DFT results

* orthorhombic dithorium trisulfide [#62]: r2SCAN meta-GGA shear modulus 47.9 GPa, Young's modulus 124 GPa, Poisson ratio 0.29, density 7.92 g/cm³, hydrostatic bulk modulus 96.6 GPa, universal anisotropy index 0.67 [measured: density = 7.87 g/cm³ (orthorhombic)]
* KTaxNb1−xO3 (x = 0.25)/SrHfxSn1−xO3 (x = 0.75) (substrate: SrHf0.75Sn0.25O3(001)): a dielectric-dependent hybrid with spin–orbit coupling hole barrier from the first layer into the second 0.777 eV, theoretical first layer's gap 2.862 eV, theoretical second layer's gap 6.666 eV
* hexagonal BaPtAu3 [#194]: r2SCAN meta-GGA elastic constant (C11) 125 GPa, elastic constant (C12) 107 GPa, elastic constant (C13) 63.1 GPa, elastic constant (C33) 129 GPa, elastic constant (C44) 29.4 GPa
* LiSnF5 [C2/c]: r2SCAN meta-GGA gap slope with pressure -40.4 meV/GPa, theoretical gap slope with log volume 0.50 eV, theoretical least direct gap slope with log volume 0.50 eV, hydrostatic bulk modulus 12.3 GPa
* Sr2MgSb2 [Cmc21]: r2SCAN meta-GGA band edge's slope at 300 K (valence edge at a fixed lattice) 0.14 meV/K, band edge's zero point shift (valence edge at a fixed lattice) 31 meV, band edge's shift at 300 K (valence edge at a fixed lattice) 63 meV
* monoclinic Na5AgBi2Mg2Cd2O12 [#3], temperature: 300: Boltzmann equation in PET-MAD, on a structure that the potential relaxed and DFT didn't share of the lattice thermal conductivity that is tunnelling between modes at 300 K by the Boltzmann equation in a learned potential 17.08 %, share of the heat-carrying phonons' scattering that is by four-phonon collisions at 300 K by the Boltzmann equation in a learned potential 6.5 %, free path beyond which half of the heat is carried at 300 K by the Boltzmann equation in a learned potential 25.4 nm, lattice thermal conductivity along a at 300 K by the Boltzmann equation in a learned potential 2.99 W/(m K), lattice thermal conductivity along b at 300 K by the Boltzmann equation in a learned potential 2.14 W/(m K), lattice thermal conductivity along c at 300 K by the Boltzmann equation in a learned potential 2.24 W/(m K)
* tetragonal FeCo2Ga [#123]: PBEsol+DMFT largest lasting moment of a d shell in the paramagnet 2.466 μB, largest instantaneous moment of a d shell 2.696 μB
* orthorhombic GaAlN2 [#26]: r2SCAN meta-GGA shear modulus 122 GPa, Young's modulus 306 GPa, Poisson ratio 0.25, density 4.76 g/cm³, hydrostatic bulk modulus 204 GPa, universal anisotropy index 0.09
* L10 IrMn [#123], shear strain of +3.6% between the [110] and [001] directions: DFT (PBEsol) density of states within about 0.4 eV of the Fermi level 0.979 states/eV per atom, highest zone-centre vibration of the computed cell 296.1 cm⁻¹, largest spin moment on one atom 2.007 μB, energy relative to the unstrained cell 12.25 meV/atom, shear stress 8.598 GPa
* rhombohedral CuGeAsS [#160], holes: HSE06 with spin–orbit coupling highest power factor over relaxation time (300 K) 8.1 ×10¹⁰ W/(m K² s), highest power factor over relaxation time (600 K) 23 ×10¹⁰ W/(m K² s), highest power factor over relaxation time (900 K) 39 ×10¹⁰ W/(m K² s)
* LaPd3Rh4O12 [Im-3]: HSE06 hybrid DFT theoretical gap of one spin 1.93 eV
* K2ZnF4 [I4/mmm]: HSE06 hybrid DFT theoretical least direct gap 8.13 eV, theoretical band gap with spin-orbit coupling 6.80 eV
* monoclinic C15H11NO2 [#4]: r2SCAN+rVV10 mean electron mass 4.70 electron masses
* monoclinic Sr3Ga2P4 [#15]: r2SCAN meta-GGA electron density of states mass 0.87 m_e, effective density of conduction states at 300 K 2e+19 per cm³, distance to the next conduction band 0.05 eV, hole mass 0.45 m_e, hole density of states mass 0.51 m_e, effective density of valence states at 300 K 9.3e+18 per cm³
* C2/c LuNbO4(110) on Fm-3m CsH(100): r2SCAN+rVV10 work of separation 0.94 J/m², shortest distance across 2.10 Å, interface dipole 1.40 eV
* tetragonal La6Ge3N2 [#139]: r2SCAN meta-GGA electrons per atom (filled shells, La 5d) 1.7, band centre from the Fermi level (filled shells, La 5d) -2.02 eV, electrons per atom (filled shells, La 4f) 0.2, band centre from the Fermi level (filled shells, La 4f) -1.67 eV, electrons per atom (filled shells, Ge 4s) 1.4, band centre from the Fermi level (filled shells, Ge 4s) -7.45 eV